Simulation summary

Task: estimate the r²SCAN+rVV10 result for the (001) surface plane of AlMg₂AgTe₄ (I4̄2m) (terminated by half a plane of Mg, with 2 Te beneath).
Answer: filled surface-state position with respect to the VB maximum 0.48 eV and isotropic surface stress f (tensile positive) 0.1 N/m

Q: What does r2SCAN give for MnFe3Ni6 (P21/m)?
A: The volume is 11.2 Å3/atom.

Task: estimate the r²SCAN+U+rVV10 result for NiPd2I6 (C2/m).
Answer: main component Vzz of the EFG tensor at Ni 10.1 ×10²¹ V/m², asymmetry parameter of the electric field gradient at Ni 0.07, Ni quadrupolar coupling constant CQ (absolute value) 39.7 MHz and highest nuclear quadrupole resonance frequency of nickel 19.9 MHz

Task: estimate the r²SCAN+rVV10 result for amorphous N₁₇O₉Si₇₄ (ρ = 2.383 g/cm³) (remark: a learned potential made the glass).
Answer: isotropic pressure -1.4 GPa

Q: What does r2SCAN give for CuLa₂Ge₃ (Fmmm)?
A: The unscreened free-carrier plasma energy ħω_p is 2.60 eV, the minimum Drude plasma frequency over polarization directions is 2.38 eV, the energy of the lowest plasmon mode is 13.66 eV, the −ε′/ε″ (633 nm) is 0.01, the solar-weighted absorptance of an optically thick sample is 49 % and the visible transmittance T_vis at a film thickness of 10 nm is 29 %.

Q: What does r2SCAN give for Al₃Ni₂Ti (P3̄m1)?
A: The density ρ is 5.091 g/cc, the nearest-neighbor distance averaged over all atoms is 2.495 Å, the a-axis length is 4.146 Å, the c lattice constant is 5.394 Å and the mean Ti-site bond distance (CN = 8) is 2.736 Å.

Task: estimate the rVV10 result for Ge₂SbTe₂Se (Pm).
Answer: formation energy per atom -0.05 eV atom⁻¹

Q: What does r2SCAN give for SnPdMg₂ (Pmmn)?
A: The average volume of magnesium atoms by Bader partitioning is 6.3 Å3, the average volume of palladium atoms by Bader partitioning is 29.5 Å3 and the average volume of tin atoms by Bader partitioning is 32.5 Å3.

Task: estimate the vdW-DF3-opt2 result for RbCsH₂Cl₄ (I422).
Answer: volume 27.3 Å3/atom

Q: What does r²SCAN+rVV10 give for a CaI₂/PtSeS van der Waals heterostructure?
A: The interface binding energy is 10.3 meV/Å², the vdW gap width is 3.59 Å and the interface dipole energy is -0.132 eV.

Q: What does r²SCAN+rVV10 give for orthorhombic PtSi(011) on a tetragonal GeO₂(100) substrate (remark: this method failed a lab check: work of separation)?
A: The ideal work of separation is 1.22 J m⁻².

Q: What does r2SCAN give for Ba4CaF10 (I4/m)?
A: The highest LO frequency of the IR-active modes is 365 1/cm.

Task: estimate the r²SCAN + spin-orbit coupling result for HgGeSe (P3m1) (remark: The undoped crystal's own electrons and holes change the coefficient by 10 μV/K or more up to 10¹⁹ per cm³ at 300 K, up to 10²⁰ at 600 K and up to 10²⁰ at 900 K, and the second set's often at heavier doping and lower temperature too. Those values, of which some even have their sign reversed, hang on the gap, and on giving electrons and holes the same relaxation time. r2SCAN usually makes a gap too narrow. HSE06 gives these bands a gap of 0.20 eV).
Answer: undoped electrical conductivity over relaxation time at 300 K 0.50 ×10¹⁸ per Ω m s, undoped electrical conductivity over relaxation time at 600 K 3.2 ×10¹⁸ per Ω m s and undoped electrical conductivity over relaxation time at 900 K 7.5 ×10¹⁸ per Ω m s

Q: What does r2SCAN give for K₂C₆F (P3̄m1)?
A: The lowest plasma energy Ep over electric-field directions is 1.27 eV, the second-highest principal plasma energy divided by the highest is 1, the flat-surface solar absorptance is 45 %, the visible light transmittance of a film 10 nm thick is 90 %, the −ε′/ε″ (633 nm) is 1.94 and the spectral reflectance at 633 nm is 60 %.

Q: What does HSE06 give for W₂Nb₅ (R3̄m)?
A: The formation energy per atom is -0.02 eV atom⁻¹.

Task: estimate the r2SCAN result for Au₂AgMg₃ (P4/mmm).
Answer: average volume of magnesium atoms by Bader partitioning 5.9 Å3, average volume of silver atoms by Bader partitioning 28.4 Å3 and average volume of gold atoms by Bader partitioning 30.0 Å3